amorphous germanium-arsenic-antimony-selenium (10 at.% Ge, 11 at.% As, 18 at.% Sb and 61 at.% Se) / a learned potential / density: 4.584 g/cm³ / number density: 32.253 atoms/nm³ / mean coordination: 2.558
brownmillerite-type Ca2Al2O5 / r²SCAN / density: 3.50 g/cm³ / energy above competing phases: -1 meV/atom / cohesive energy: 6.15 eV/atom; vs measured: density 3.481 g/cm³ (X-ray density)
TiSn2Se6 [P-31m] / r²SCAN+D3(BJ) / density: 5.569 g/cm³ / mean distance to the nearest neighbour: 2.620 Å / lattice constant a: 6.531 Å / lattice constant c: 6.127 Å / mean distance from the Se site to its 3 nearest neighbours: 2.666 Å
amorphous tungsten-molybdenum-iron-silicon (37 at.% W, 26 at.% Mo, 20 at.% Fe and 17 at.% Si) / r²SCAN (remark: a learned potential made the glass) / density: 12.409 g/cm³ / mean coordination: 12.587 / mean bond length: 2.767 Å / formation energy: 0.159 eV/atom
amorphous IGTO (Sn:In:Ga = 60:26:14) / r²SCAN+rVV10 (remark: a learned potential made the glass) / density: 6.56 g/cm³
rhombohedral Zn3BeSi2O8 [R3] / r²SCAN / density: 4.08 g/cm³ / energy above competing phases: 5 meV/atom / cohesive energy: 5.32 eV/atom
rhombohedral Pb3Cl3IBr2 [R3] / r²SCAN+rVV10 / density: 5.482 g/cm³ / mean distance to the nearest neighbour: 2.955 Å / lattice constant a: 7.618 Å / lattice constant c: 18.35 Å / mean distance from I to its 3 nearest neighbours: 3.215 Å / mean distance from Br to its 3 nearest neighbours: 3.045 Å
orthorhombic Sc4BN5 [Cmcm] / r²SCAN / density: 3.95 g/cm³ / energy above competing phases: 244 meV/atom / cohesive energy: 6.40 eV/atom
monoclinic Ti2O3 [C2/c] / r²SCAN+U / density: 4.40 g/cm³; vs measured: Ti2O3 (hexagonal, R-3c): density 4.6 g/cm³ (theoretical density)
orthorhombic Cd3Zn2Se4S [Imm2] / r²SCAN+rVV10 / density: 5.38 g/cm³ / energy above competing phases: 26 meV/atom / cohesive energy: 2.89 eV/atom
Na3HfNbSi3O12 [Cc] / r²SCAN / density: 3.93 g/cm³ / energy above competing phases: 28 meV/atom / cohesive energy: 6.14 eV/atom
amorphous Si-Na-Zr-O (cation ratio Si:Na:Zr = 54:30:16) / r²SCAN+rVV10 (remark: a learned potential made the glass) / density: 2.85 g/cm³